Compound & Symmetry & Case & lab value & Functional & Remark & Result \\
\hline
Ba3BiN & P63/mmc & electrons & - & r²SCAN+SOC & The undoped crystal's own electrons and holes change the coefficient by 10 μV/K or more up to 10¹⁸ per cm³ at 900 K, and the second set's often at heavier doping and lower temperature too. Those values hang on the gap, and on giving electrons and holes the same relaxation time. r2SCAN usually makes a gap too narrow. HSE06 gives these bands a gap of 0.99 eV & highest power factor over relaxation time (300 K) 8.0 ×10¹⁰ W/(m K² s); highest power factor over relaxation time (600 K) 28 ×10¹⁰ W/(m K² s); highest power factor over relaxation time (900 K) 50 ×10¹⁰ W/(m K² s) \\
NbLa$_4$As$_2$Te & P2/m, No. 10 & - & - & PBEsol & - & bulk modulus 60 GPa \\
HfCo3 & R-3m & - & HfCo3 (C15, Fd-3m): saturation moment per atom = 0.09 μB & r2SCAN & - & largest atomic moment 1.63 μB; magnetisation 0.82 T; size of the spin polarisation at Fermi level 53 %; lead of parallel spins over the best other order 33 meV per magnetic atom \\
Y3Al3Ge2 & Cmcm & - & - & r2SCAN & - & unscreened plasma energy of free electrons 2.99 eV; least unscreened plasma energy over polarisations 2.88 eV; lowest plasmon 14.69 eV; sunlight absorbed by an opaque piece 47 %; daylight through a 10 nm film 23 %; width of hyperbolic range 0.00 eV \\
La2Ni9Zn & Cmmm & - & - & r2SCAN & - & magnetisation 0.14 T; spin polarisation at Fermi level -48 % \\
Ir$_2$CaGe$_2$ & I4/mmm, No. 139 & - & - & r2SCAN & - & volume 17.9 Å³ per atom \\
Ga$_4$Ru$_5$Mn(110) surface & P4/mmm, No. 123 & 8.4-Å-thick slab & - & r2SCAN & doubtful & mean distance to the nearest neighbour 2.553 Å; distance between the film's outermost nuclei 6.644 Å; shortest distance between two atoms 2.499 Å \\
HfRuI6 & P-31m & -1.5% biaxial strain in the (0001) plane & - & LDA & - & lowest optical phonon at the zone centre (negative if imaginary) -49.61 cm⁻¹ \\
Bi$_{0.875}$Gd$_{0.125}$VO$_4$ & I4$_1$/amd, No. 141 & random-alloy phase & - & r2SCAN & - & mean sizes of spin moments in atomic spheres (Gd) 6.88 μB \\
Zn$_2$SnCdTe$_4$ & I$\bar{4}$, No. 82 & - & - & PBEsol+D3(BJ) & - & calculated band gap 0.39 eV \\
NiSO$_4$·H$_2$O & C2/c, No. 15 & - & - & PBE0 & - & isotropic shear modulus 35.7 GPa; isotropic Young's modulus 90.4 GPa; isotropic Poisson's ratio 0.265; elastic constant C11 157 GPa; elastic constant C12 67.5 GPa; elastic constant C13 35.7 GPa \\
In$_4$LaSr$_3$ & P4/mmm, No. 123 & - & - & r2SCAN & - & volume 32.8 Å³ per atom \\
PdCo & Pm$\bar{3}$m, No. 221 & - & Pd0.5Co0.5 (alloy): band gap = 0 eV (metallic, no gap) & GW (G0W0@PBE) & - & calculated band gap 0.00 eV \\
alpha-Al2O3 & R-3c & N on O's site next to interstitial H & - & PBE0 & N_O–H_i(+4) may not be converged; the host may rearrange around N_O–H_i(+4) & binding energy (positive if they attract) (N_O(+3) + H_i(+1) → N_O–H_i(+4)) -0.89 eV \\
ZrHfO$_4$ & Pc, No. 7 & pair made of Ta incorporated on the Hf sublattice and Al incorporated on the Zr sublattice, ordered alloy structure & - & HSE06 & the host may rearrange around Al_Zr–Ta_Hf(+2) & net spin moment (charge +2) 2 μB \\
VAgLi$_2$S$_4$ & P$\bar{4}$2m, No. 111 & - & - & r²SCAN+rVV10 & - & hole mass (in the ab plane) 1.8 m_e; hole mass (along c) 1.1 m_e \\
YIn3S6 & P21/m & In on S's site, site 2e at 0.1 0.25 0.45, in the growth that favours it most & - & r²SCAN with HSE06 band edges & further charges may be stable; From another starting structure this defect rearranged the whole cell, so a lower form exists, its energies are upper limits, and its levels may be wrong & formation energy with Fermi level at valence band top (charge +3) -2.59 eV; formation energy with Fermi level at valence band top (charge +2) -1.13 eV; formation energy with Fermi level at valence band top (charge +1) 0.33 eV; formation energy with Fermi level at valence band top (charge 0) 1.94 eV; formation energy with Fermi level at valence band top (charge -1) 3.66 eV \\
Sc5Cu4In & P4/mmm & - & - & r2SCAN & - & permittivity at 633 nm (ε1) -0.37; permittivity at 633 nm (ε2) 10 \\
ZrSi$_2$O$_6$ & C2/c, No. 15 & - & - & r2SCAN & - & rms displacement at 298 K (O, a) 0.084 Å; rms displacement at 298 K (O, b) 0.099 Å; rms displacement at 298 K (O, c) 0.090 Å \\
cubic Cr$_3$B$_7$O$_{13}$Br & - & - & - & r²SCAN+U & - & formation energy -2.46 eV per atom \\
Co$_7$Nb$_6$ μ phase & - & at a temperature of 600 K & - & r2SCAN & - & cubic forces at classical thermal displacements percent of harmonic 17; four phonon percent of heat carrying phonons scattering 10; tunnelling percent of conductivity 6 \\
FeK$_2$F$_5$ & C2/m, No. 12 & - & FeK2F5 (Pna21): Curie-Weiss temperature = -125 K (powder, Curie-Weiss fit above 200 K) & r²SCAN+U & - & mean field temperature 150 K; Curie Weiss temperature -153 K; magnon bandwidth 15 meV; fastest magnon speed 6.6 km/s; slowest magnon speed 0.64 km/s \\
Ti$_2$SrEuO$_6$ & I$\bar{4}$2m, No. 121 & at 4 gigapascals & - & r2SCAN & - & density of states within about 0.2 eV of the Fermi level 0.691 states/eV per atom; spin polarisation near the Fermi level 83.59 %; largest spin moment on one atom 6.380 μB \\
Au$_7$V & Fm$\bar{3}$m, No. 225 & - & - & r2SCAN & - & states at the Fermi level 0.43 per eV per atom \\
ZnMg$_2$O$_3$ & P$\bar{3}$m1, No. 164 & - & - & Boltzmann equation in r²SCAN & - & share of the lattice thermal conductivity that is tunnelling between modes at 300 K by the Boltzmann equation in r2SCAN 3.96 %; ratio of the best direction's lattice thermal conductivity to the worst's at 300 K by the Boltzmann equation in r2SCAN 1.59; lattice thermal conductivity in its worst direction at 300 K by the Boltzmann equation in r2SCAN 9.01 W/(m K); mean width of the phonons, as a share of their frequency, at 300 K by the Boltzmann equation in r2SCAN 1.92 %; mean lattice thermal conductivity in r2SCAN at 300 K 12.54 W/(m K) \\
K3ScSi2O7 & P63/mmc & - & - & r2SCAN & - & vibrational free energy (50 K) 73 meV/atom; vibrational free energy (100 K) 71 meV/atom; vibrational free energy (200 K) 61 meV/atom; vibrational free energy (298 K) 44 meV/atom; vibrational free energy (600 K) -45 meV/atom; vibrational free energy (1000 K) -216 meV/atom \\
Ni$_7$Mo & P$\bar{6}$m2, No. 187 & ε$_{biax}$ = +0.5% in the (0001) plane & - & MVS & - & calculated band gap 0.00 eV \\
AlTi$_4$C$_3$ & P6$_3$/mmc, No. 194 & - & - & r2SCAN & - & volume 12.1 Å³ per atom \\
In$_2$Mg$_2$LaCa$_2$ & R$\bar{3}$m, No. 166 & - & - & r2SCAN & - & resistivity times mean free path along worst axis 43.5 ×10⁻¹⁶ Ω m²; spin polarisation of current 29 % \\
CuLuPbSe$_3$ & Cmcm, No. 63 & - & - & r2SCAN & - & nearest neighbours (Cu–Se) 2.43 Å; nearest neighbours (Lu–Se) 2.81 Å; nearest neighbours (Pb–Se) 3.14 Å \\
Ba2AgZn4In3 & P-4m2 & - & - & r2SCAN & - & states at the Fermi level 0.39 per eV per atom \\
PbK$_3$S$_3$ & C2/m, No. 12 & - & - & r²SCAN+rVV10 & - & electrons per atom (filled shells, K 3p) 6.0; band centre from the valence band top (filled shells, K 3p) -13.61 eV; electrons per atom (filled shells, Pb 6s) 1.4; band centre from the valence band top (filled shells, Pb 6s) -8.62 eV; electrons per atom (filled shells, Pb 6p) 2.1; electrons per atom (filled shells, S 3p) 5.0 \\